Formula; Space group; Theory; Remark; Result
MgCdS2; R3m; PBEsol; -; "unit cell volume (hexagonal axes) 283.7 Å³; number of formula units Z 3; volume per atom 23.64 Å³"
LaTiAs2; R-3m; rev-vdW-DF2; -; "cell volume (hexagonal axes) 272.9 Å³; number of atoms in the cell 12"
Cs2CrUO6(IO3)2; P21/c; r²SCAN; -; unit cell volume (72 atoms) 1364 Å³
Hf12InPbGe4C6; P-6; r²SCAN; -; unit-cell volume (24 atoms) 395.3 Å³
LuScTe2BrCl; Pmm2; HSE06+D3; -; "conventional cell volume (Z = 1) 191.7 Å³; volume per atom 31.94 Å³"
CsInSn2O6; P4/mmm; PBE; -; "volume of the unit cell 140.9 Å³; number of formula units Z 1"
LiHfIrPb; F-43m; PBEsol; -; "conventional cell volume 272.7 Å³; number of atoms in the cell 16"
CsMgScTe3; Cmcm; r²SCAN+rVV10; -; cell volume V (24 atoms) 838.6 Å³
LaIrPd; Imma; PET-OMAD-S (machine-learned potential); -; "unit cell volume 227.8 Å³; number of formula units Z 4; volume per atom 18.99 Å³"
BaSrTi2O6; Fm-3m; PET-OMAD-S (machine-learned potential); doubtful: the cells may differ in a second way, such as a distortion that only some of them made, so their differences needn't come from the stated change; "unit-cell volume 487.2 Å³; number of atoms in the cell 40"
V3Si4Ge2; C2; PET-OMAD-S (machine-learned potential); -; "unit cell volume (Z = 2) 234.2 Å³; volume per atom 13.01 Å³"
ordered RhIn0.2Al0.8; P4/mmm; PBEsol; -; "volume of the unit cell 137.7 Å³; number of atoms in the cell 10"
LiRhO2; R3m; r²SCAN; -; "conventional cell volume (hexagonal axes) 118.4 Å³; number of formula units Z 3; volume per atom 9.868 Å³"
KTlCu2F6; Fm-3m; r²SCAN; -; "unit-cell volume 532.0 Å³; number of atoms in the cell 40; volume per atom 13.30 Å³"
BaMnP; P4/nmm; PBEsol; -; "volume of the unit cell 144.5 Å³; number of atoms in the cell 6; volume per atom 24.09 Å³"
Zr2MoO7; P4/mbm; r²SCAN+rVV10; -; "volume of the unit cell 241.2 Å³; number of formula units Z 2"
SbVSe4; P-6m2; PBE+D3(BJ); -; "unit-cell volume 133.6 Å³; number of formula units Z 1; volume per atom 22.27 Å³"
Cs3MnCl4; R-3m; r²SCAN+U; -; "unit cell volume (hexagonal axes) 2023 Å³; number of atoms in the cell 48"
K2O2; Cmce; rev-vdW-DF2; -; conventional cell volume (16 atoms) 301.6 Å³
alpha-cristobalite SiO2; -; SevenNet-0 (machine-learned potential); -; unit cell volume (12 atoms) 184.3 Å³
MnRh5; Cmmm; r²SCAN; -; cell volume V (Z = 2) 164.8 Å³
HgZn4S3Se2; R3m; MACE-MPA-0 (machine-learned potential); -; unit cell volume (hexagonal axes, 30 atoms) 683.4 Å³
ZnGa2Ge2Te2S; P-3m1; r²SCAN+rVV10; -; "volume of the conventional unit cell (Z = 2) 410.9 Å³; volume per atom 25.68 Å³"
Zn8Be8Ge15RuN32; P-4; B3LYP; -; "unit-cell volume 675.2 Å³; number of atoms in the cell 64"
CuAgB2S4; I-4; r²SCANh; -; "cell volume 242.1 Å³; number of atoms in the cell 16"
Ti2MoGa2; P4/mbm; r²SCAN; -; "conventional cell volume 156.5 Å³; number of formula units Z 2; volume per atom 15.65 Å³"
Ge; Ia-3; revPBE; -; "volume of the unit cell 373.1 Å³; number of atoms in the cell 16"
WMo2O6; P42/mnm; r²SCAN+U; -; cell volume (18 atoms) 213.7 Å³
YGaGe; P-62m; PBEsol; -; unit cell volume (9 atoms) 180.3 Å³
K3BiSe3; P213; r²SCAN+rVV10; -; "unit-cell volume 908.6 Å³; number of formula units Z 4; volume per atom 32.45 Å³"
beta′-MgAg; -; vdW-DF-C09; -; unit cell volume (2 atoms) 35.53 Å³
CuS; P63/mmc; LDA; -; "unit cell volume 55.61 Å³; number of formula units Z 2"